- ordered Ba$_{1.5}$Sr$_{1.5}$Ag$_{2}$ (space group Amm2, orthorhombic): r2SCAN distance to the convex hull 11 meV per atom, E$_{coh}$ 2.52 eV per atom, total density of states (TDOS) at E$_{F}$ 0.69 per eV per atom, γ$_{bare}$ 8.15 mJ/(mol K²), volumetric mass density 4.89 g/cc
- Y$_{2}$NiAl (space group P4/mmm, tetragonal): PBEsol+DMFT Sommerfeld coefficient 7.120 mJ/(mol K²)
- La$_{2}$ScSi (space group I4/mmm, tetragonal): PET-OMat, by thermodynamic integration melting point predicted by a universal machine-learning interatomic potential 1003 K, latent heat of fusion (universal MLIP) 42.4 kJ/mol, relative volume change upon melting from a universal machine-learning interatomic potential 0.7 %
- YMg$_{3}$Pt$_{4}$Sb$_{4}$ (space group P$\bar{4}$3m, cubic): PBEsol α$_{V}$/3 (300 K) 11.06 10⁻⁶/K, thermodynamic Grüneisen parameter γ$_{th}$ at 300 K 1.841, isobaric heat capacity at 300 K 293.9 J/(mol K), entropy at 298.15 K 448.9 J/(mol K)
- Cu$_{4}$Zn$_{5}$Al (space group C2/m, monoclinic): r2SCAN distance to the convex hull 70 meV per atom, E$_{coh}$ 2.73 eV per atom, total density of states (TDOS) at E$_{F}$ 0.26 per eV per atom, γ$_{bare}$ 6.2 mJ/(mol K²), volumetric mass density 7.38 g/cc
- Zr$_{4}$RuSi$_{4}$ (space group C2/m, monoclinic): PBEsol+DMFT Sommerfeld coefficient 9.792 mJ/(mol K²)
- GdO$_{2}$ (space group C2/m, monoclinic): r2SCAN phonon contribution to the entropy (T = 50 K) 4.5 J/(mol K), phonon contribution to the entropy (T = 100 K) 17.1 J/(mol K), phonon contribution to the entropy (T = 200 K) 43.8 J/(mol K), phonon contribution to the entropy (T = 298 K) 66.0 J/(mol K), phonon contribution to the entropy (T = 600 K) 112.2 J/(mol K), phonon contribution to the entropy (T = 1000 K) 149.1 J/(mol K)
- AgSn$_{5}$As$_{4}$ (space group I4/mmm, tetragonal): r2SCAN distance to the convex hull 77 meV per atom, E$_{coh}$ 3.05 eV per atom, total density of states (TDOS) at E$_{F}$ 0.38 per eV per atom, γ$_{bare}$ 8.9 mJ/(mol K²), volumetric mass density 6.96 g/cc, formation energy per atom including spin-orbit coupling 0.020 eV per atom